When ordered PbTe<sub>0.25</sub>Se<sub>0.75</sub> (Pm-3m, No. 221) is calculated with GGA-PBEsol, the density is 8.316 g/cm³, the mean distance to the nearest neighbour is 3.100 Å, the lattice constant a is 6.199 Å, the mean distance from Se to its 6 nearest neighbours is 3.100 Å and the mean distance from Te to its 6 nearest neighbours is 3.100 Å.